First-principles data

* LaEuPt2 (Amm2): r2SCAN heat of formation -1.17 eV per atom
* C8H3NOS2 (P2_1/c): r²SCAN+rVV10 per-atom electron population of the occupied N(2p) states 3.5, occupied N 2p band centre relative to the VBM -3.62 eV, per-atom electron population of the occupied S(3p) states 3.8, occupied S 3p band centre relative to the VBM -3.58 eV
* Fe2Se3S(001) (Pm), Se termination above Fe and Se, from the bulk band edges: HSE06 surface electron affinity 3.75 eV
* La5CuBi3 (P6_3/mcm): PBEsol bulk modulus K 58 GPa
* Pb4Ti2Ta2O13 (Imm2): HSE06 calculated electronic band gap 2.57 eV
* MgZrCu (I4mm): r2SCAN interband ε2 at 0.5 eV 40, interband ε2 at 0.75 eV 30, interband ε2 at 1 eV 26, interband ε2 at 1.25 eV 18, interband ε2 at 1.5 eV 15, interband ε2 at 2 eV 13
* copper(II) fluoride (Cmmm): r²SCAN+U energy above the convex hull 104 meV/atom, density ρ 4.78 g cm⁻³; vs experiment: CuF2 (P21/c): density = 4.85 g/cm³
* Fe3Ni2Pd3 (Pmmm): r²SCAN + SOC spin-only saturation magnetization μ₀M_s 1.35 T
* Sr2Pt3O9 (I23), calculated at 600 K: r2SCAN third- to second-order force ratio F3/F2 in percent at classical thermal displacements 19, 100 × τ_4ph⁻¹/τ_total⁻¹ for heat-carrying modes 12, tunnelling contribution as a percentage of thermal conductivity 14
* ZnBe2Te3 (P6_3mc): r2SCAN hole effective mass in the lightest direction 0.53 m_0, mh* along the heaviest direction 1.46 m_0, valence-band DOS effective mass 1.15 m_0, VB1–VB2 splitting at the VBM 0.00 eV, smallest energy separation to the next band among states near the valence band maximum 0.00 eV, splitting between the spin-up and spin-down valence band maxima 0.00 eV
* Pb2TiNbO6 (P4/mmm): r2SCAN frequency of the lowest Γ-point optical mode (negative values denote imaginary frequencies) -45.58 cm^-1
* YPd (Cmcm), (110) surface, ending in Pd over Y: r2SCAN γ_surf 1.32 J m-2
* NaHo2Te3 (P3m1): r2SCAN modulus of rigidity 22 GPa, E 56 GPa
* BaSrSiS4 (P2_1/m): r²SCAN+rVV10 electron density-of-states effective mass 1.7 m_0, NC (300 K) 5.4e+19 cm⁻³, CB1–CB2 separation 0.39 eV, hole effective mass 1.2 m_0, valence-band density-of-states effective mass 3.0 m_0, VB effective density of states at 300 K 1.3e+20 cm⁻³
* tungsten sulfoselenide (P-3m1): r²SCAN + SOC (remark: The undoped crystal's own electrons and holes change the coefficient by 10 μV/K or more up to 10¹⁸ per cm³ at 900 K, and the second set's often at heavier doping and lower temperature too. Those values hang on the gap, and on giving electrons and holes the same relaxation time. r2SCAN usually makes a gap too narrow. HSE06 gives these bands a gap of 1.33 eV) 600 K thermoelectric power (TEP) without doping -206 uV/K, 900 K thermoelectric power (TEP) without doping -151 uV/K
* CsNaTe (P4/nmm), Cs_Na, in the growth environment that most promotes this defect: r²SCAN+rVV10 with HSE06 band edges energy of formation for net charge +1 with the electron chemical potential at the VBM 0.66 eV, energy of formation for net charge 0 with the electron chemical potential at the VBM 0.84 eV
* Y6SnP3S2 (C2/m): r2SCAN reflectance at 450 nm 32 %, reflectance at 550 nm 27 %, reflectance at 633 nm 27 %, reflectance at 650 nm 28 %
* hexagonal MoP(10-11) on tetragonal Pt2Si(112): r²SCAN+rVV10 work per unit area to separate the interface into two free surfaces 3.29 J m-2, shortest nearest-neighbor distance across the interface 2.39 angstrom, work function of MoP minus that of Pt2Si -1.02 eV
* CoNbTe2 (P21/c), double counting: fixed, bands: r2scan, kelvin: 600: r²SCAN+DMFT at 600 K with a fixed double counting, paramagnetic band gap of the paramagnetic state from DMFT 0.0 eV, mass renormalisation factor within DMFT 1.42, γ_DMFT per f.u. 11.8 mJ/(mol K²), maximum persistent local magnetic moment along one axis in the paramagnetic state (DMFT) 0.33 μB, largest DMFT instantaneous on-site magnetic moment (z component) 1.73 μB
* Pb5CdSe3Te3 (P3m1): r2SCAN cell volume per atom 30.8 Å³ per atom
* SrCo2AsP (I4mm): r2SCAN magnetization M 0.24 μB per atom
* KNd(SO4)2·H2O (P21/c), O vacancy: DD-RSH-CAM (remark: 4f levels left out) (0/2-) transition level above the valence band 7.84 eV, (0/2-) transition level below the conduction band 2.58 eV
* CsRb3Br3I (Amm2): AM05 (remark: doubtful) direction-averaged hole mass mh (harmonic mean) 1.868 m_0
* AgHf2TeO8 (Cmmm): r2SCAN electron density-of-states effective mass 5.5 m_0, NC (300 K) 3.2e+20 cm⁻³, ΔE to next CB (same spin) 1.58 eV, hole effective mass 1.3 m_0, valence-band density-of-states effective mass 4.4 m_0, VB effective density of states at 300 K 2.4e+20 cm⁻³